Simulation summary

| Compound | Symmetry | Theory | Result |
|---|---|---|---|
| NiCoFe | Imm2, orthorhombic | PET-OMat-S (machine-learned potential) | volume of the unit cell 62.79 Å³; number of atoms in the cell 6 |
| L12 Fe3Pt | Pm-3m | HSEsol | unit cell volume (Z = 1) 52.32 Å³; volume per atom 13.08 Å³ |
| PbFCl-type YOCl | - | DFT (LDA) | conventional cell volume (Z = 2) 94.86 Å³ |
| NiPtCoSi6 | P3m1, trigonal | MACE-MPA-0 (machine-learned potential) | unit cell volume (Z = 1) 128.2 Å³ |
| RuW2Ta8 | C2/m, monoclinic | DFT (r2SCAN) | volume of the conventional unit cell 376.2 Å³; number of atoms in the cell 22; volume per atom 17.10 Å³ |
| wadeite-type K2Si4O9 | - | r2SCAN+rVV10 | cell volume V (30 atoms) 357.0 Å³ |
| CrIrO4 | Cmmm | r2SCAN+U | cell volume V (Z = 2) 122.5 Å³ |
| Ga2Ag4Mg | I4/mmm, tetragonal | DFT (r2SCAN) | unit cell volume 249.2 Å³; number of atoms in the cell 14; volume per atom 17.80 Å³ |
| YAlBN3 | P3m1 | DFT (r2SCAN) | unit cell volume 67.52 Å³; number of formula units Z 1 |
| MnReCaB6 | Imm2, orthorhombic | DFT (PBE) | conventional cell volume 173.3 Å³; number of atoms in the cell 18 |
| In2Ta2C | P-3m1, trigonal | DFT (r2SCAN) | unit cell volume (Z = 1) 86.70 Å³; volume per atom 17.34 Å³ |
| GaIn4NSb4 | R3m, rhombohedral | hybrid DFT (HSE06) | volume of the conventional unit cell (hexagonal axes, Z = 3) 890.7 Å³ |
| MgCdTe2 | Fdd2 | hybrid DFT (HSE06) | unit-cell volume 1103 Å³; number of atoms in the cell 32 |
| tetragonal LaC2 | I4/mmm | PET-OMATPES (a learned potential that was trained on r2SCAN), at its own relaxed structure and not DFT's | unit cell volume 102.4 Å³; number of formula units Z 2; volume per atom 17.06 Å³ |
| MoTi2N4 | Pnma, orthorhombic | DFT (r2SCAN) | conventional cell volume (28 atoms) 294.6 Å³; volume per atom 10.52 Å³ |
| LaAs2P | Pm, monoclinic | PET-OMat-S (machine-learned potential) | volume of the unit cell (Z = 1) 95.41 Å³ |